Q: What does r2SCAN give for Sn$_{2}$Au$_{2}$Ba (P4/nmm)?
A: The average interband ε$_{2}$ from 800 to 2500 nm is 25.3, the average 700–1350 nm optical absorption per particle volume for a small spherical nanoparticle in water is 6.8 μm² per μm³ and the average 400–700 nm optical absorption per particle volume for a small spherical nanoparticle in water is 20.7 μm² per μm³.

Task: estimate the r2SCAN result for a-Ge$_{0.46}$Te$_{0.54}$O$_{2}$ (remark: a learned potential made the glass).
Answer: ε(0) 12.828